Formula  Theory  Remark  Static dielectric constant
amorphous Hf90Nb10 oxide  DFT-r2SCAN  a learned potential made the glass  22.2
amorphous 53Ta2O5–31Al2O3–16Nb2O5 (mol%)  DFT-r2SCAN  a learned potential made the glass  14.499